First-principles data

crystal & symmetry & case & method & result \\
\hline
La₂H₃O & Pn3̄m, no. 224 & - & r2SCAN+rVV10 & average volume per atom 15 Å3/atom \\
NdCoIn5 & P4/mmm & - & r2SCAN & zz component of the Co electric-field-gradient tensor in its principal axis system -0.07 ×10²¹ V/m²; asymmetry parameter of the electric field gradient at Co 0.00; magnitude of C_Q(Co) 0.702 MHz; highest NQR transition frequency for Co 0.151 MHz \\
P-3m1 MgCl2(0001) on Fm-3m Cs2PtCl6(111) & - & - & r2SCAN+rVV10 & ideal work of separation (W_sep) 0.211 J m⁻²; closest atomic contact across the interface 3.71 Å; interface dipole potential 0.0231 eV \\
LaMg₆Sn₆ & Immm, no. 71 & - & r2SCAN & width of the hyperbolic frequency range 0.00 eV; mean imaginary dielectric constant ε₂ due to interband transitions at wavelengths of 800 to 2500 nm 45 \\
Cs4NdAc3S8 & R-3m & - & r2SCAN+rVV10 & cesium 5p occupation number per atom 5.9; centroid of the occupied Cs 5p PDOS (E_VBM = 0) -7.49 eV; neodymium 5d occupation number per atom 1.7; actinium 6d occupation number per atom 1.7; actinium 5f occupation number per atom 0.5; centroid of the occupied Ac 5f PDOS (E_VBM = 0) -1.87 eV \\
Ag₂MgC₂O₆ & R3̄, no. 148 & - & rSCAN & average volume per atom 11 Å3/atom \\
GeSbTe & Pnna, no. 52 & - & r2SCAN+rVV10 & exfoliation energy normalised by in-plane area 19.5 meV Å⁻²; energy cost per atom of exfoliating a layer 100 meV atom⁻¹; ionization potential of the 2D sheet 5.22 eV \\
Ba₆SrZr(BO₃)₆ & R3̄, no. 148 & N_O, 18f lattice site located at 0.04, 0.15, 0.38 & r2SCAN with HSE06 band edges & full width at half maximum of the emission band at room temperature for electron capture at charge 0 0.78 eV \\
BaSrMgNbO6 & F-43m & - & r2SCAN & magnitude of C_Q(O) 1.75 MHz; highest NQR transition frequency for O 0.490 MHz \\
Ag₃P₁₁ & Cm, no. 8 & - & HSE06 + spin-orbit coupling & σ/τ at zero doping and T = 900 K 0.0010 ×10¹⁸ per Ω m s \\
Zr₃Cu₄Zn₂ & P3̄m1, no. 164 & - & r2SCAN & zz component of the Zn electric-field-gradient tensor in its principal axis system -2.26 ×10²¹ V/m²; asymmetry parameter of the electric field gradient at Zn 0.00; magnitude of C_Q(Zn) 6.65 MHz; highest NQR transition frequency for Zn 2.00 MHz \\
hcp Zr & - & - & r2SCAN & Raman shift of the strongest line 90 cm⁻¹ \\